{"formula": "chalcopyrite CuAlS2", "xc": "derived from AMSET without the carriers' screening of phonons (r2SCAN's bands fitted to HSE06's, with spin-orbit coupling), and from the phonons' Boltzmann equation (r2SCAN)", "zT_max (n-type, 300 K, calculated κ_lat)": 0.0377}
{"formula": "In2S3", "sg": "Fddd", "case": "temperature: 300", "xc": "derived from AMSET without the carriers' screening of phonons (r2SCAN's bands fitted to HSE06's, with spin-orbit coupling), and from the phonons' Boltzmann equation (r2SCAN)", "zT_max (n-type, 300 K, calculated κ_lat)": 0.12}